PBE+D3(BJ) run on VSSe [P-6m2] (remark: another spin order may be lower) finished: total spin moment per formula unit = 0.77 μB
LDA run on Zr3C2H [P-3m1] finished: total spin moment per formula unit = 0.00 μB
r²SCAN+rVV10 run on H4MnAs3NS6 [R3] (remark: other calculations of this phase find no net moment) finished: total spin moment per formula unit = 5.00 μB
r²SCAN run on CsCuF6 [Pnnm] finished: total spin moment per formula unit = 0.00 μB
r²SCAN run on Pd2Se [Pnma] finished: total spin moment per formula unit = 0.00 μB
r²SCAN run on Ta13S2 [I4/mmm] finished: total spin moment per formula unit = 0.00 μB
rev-vdW-DF2 run on RbSO2F (rubidium fluorosulfite) [P21/m] finished: total spin moment per formula unit = 0.00 μB
r²SCAN run on Sn2C [P21] finished: total spin moment per formula unit = 0.00 μB
LAK run on La2Cr2O3Te2 [I4/mmm] (remark: not the ground state) finished: total spin moment per formula unit = 8.00 μB
r²SCAN run on NaAuGe2Cl6 [Pa-3] finished: total spin moment per formula unit = 0.00 μB
r²SCAN+rVV10 run on (NH4)2NbCl6 [Fm-3m] finished: total spin moment per formula unit = 1.00 μB
r²SCAN+U run on NiPt2O6 [C2/c] finished: total spin moment per formula unit = 0.00 μB